First-principles data

| compound | symmetry | system | method | result |
|---|---|---|---|---|
| Mo0.25W0.75Se2/ZrSSe bilayer | - | - | r2SCAN+rVV10 | interlayer adhesion energy 15.7 meV/Å^2; interfacial distance 3.48 Å; interfacial dipole step ΔV -0.106 eV |
| monoclinic HgO2 | C2/m, No. 12 | - | r2SCAN + SOC | valence-band spin splitting Δv 0.00 meV; VB spin-splitting coefficient α 0.00 eV Å; CB spin splitting 0.00 meV; spin-splitting coefficient α for conduction electrons 0.00 eV Å |
| triclinic C22H28MnN4O6 | P-1, No. 2 | - | r2SCAN+rVV10 | nearest-neighbour H–O distance 0.98 Å; nearest-neighbour H–C distance 1.08 Å; nearest-neighbour C–O distance 1.25 Å; nearest-neighbour N–C distance 1.32 Å; shortest C–C distance 1.37 Å; nearest-neighbour Mn–O distance 2.17 Å |
| tetragonal Nb4NiGe(001) | I422, No. 97 | nonmagnetic calculation | DFT-r2SCAN | specific surface energy 2.6 J m-2 |
| trigonal CsNaZn2P2 | P-3m1, No. 164 | - | DFT-r2SCAN | C11 125 GPa; C12 33.8 GPa; C13 12.5 GPa; C33 51.3 GPa; C44 18.1 GPa; C14 5.7 GPa |
| tetragonal TiMnRhGa | I-4m2, No. 119 | - | DFT-r2SCAN | Néel temperature 426 K; mean-field transition temperature TMF 557 K; paramagnetic Curie temperature θp -742 K; magnon bandwidth 93 meV |
| tetragonal In2GaAsSb2 | P-4m2, No. 115 | at p = 2 GPa | DFT-r2SCAN | volume 30 Å³/atom |
| rhombohedral Li3PdSc3O8 | R-3m, No. 166 | - | DFT-r2SCAN | E_hull 59 meV/atom; cohesive energy of the solid 5.58 eV per atom; theoretical density 4.06 g/cc |